Simulation summary

crystal	symmetry	method	result
Zr4ZnGa3	Pmm2, No. 25	r²SCAN	unscreened Drude plasma energy 3.77 eV; smallest principal Drude plasma energy ħω_p 2.76 eV; lowest volume plasmon energy Ep 15.63 eV; solar absorptance of an opaque sample 49 %; light transmittance τv of a 10 nm layer 41 %; spectral extent of optical hyperbolicity 0.00 eV
V6NiGe	Pm-3	r²SCAN	unscreened Drude plasma energy 3.24 eV; lowest volume plasmon energy Ep 19.90 eV; quasi-static Q_LSPR (−ε1/ε2) at 633 nm 0.35; solar absorptance of an opaque sample 33 %; light transmittance τv of a 10 nm layer 15 %; ⟨ε2^inter⟩ (800–2500 nm) 64
Mn2WAl	P4/mmm, No. 123	r²SCAN	unscreened Drude plasma energy 2.82 eV; lowest volume plasmon energy Ep 21.16 eV; quasi-static Q_LSPR (−ε1/ε2) at 633 nm 0.21; solar absorptance of an opaque sample 39 %; light transmittance τv of a 10 nm layer 20 %; spectral extent of optical hyperbolicity 0.00 eV
BaPd2Ge	Pmmn, No. 59	r²SCAN	unscreened Drude plasma energy 3.82 eV; smallest principal Drude plasma energy ħω_p 0.92 eV; lowest volume plasmon energy Ep 10.08 eV; quasi-static Q_LSPR (−ε1/ε2) at 633 nm 0.16; solar absorptance of an opaque sample 45 %; light transmittance τv of a 10 nm layer 40 %
LaScIn6	P4/mmm, No. 123	r²SCAN	unscreened Drude plasma energy 5.45 eV; lowest volume plasmon energy Ep 12.02 eV; quasi-static Q_LSPR (−ε1/ε2) at 633 nm 0.65; solar absorptance of an opaque sample 30 %; light transmittance τv of a 10 nm layer 19 %; spectral extent of optical hyperbolicity 0.00 eV
Y2MgRu	P4/mmm, No. 123	r²SCAN	unscreened Drude plasma energy 3.71 eV; smallest principal Drude plasma energy ħω_p 3.32 eV; lowest volume plasmon energy Ep 11.15 eV; solar absorptance of an opaque sample 43 %; light transmittance τv of a 10 nm layer 24 %; spectral extent of optical hyperbolicity 0.00 eV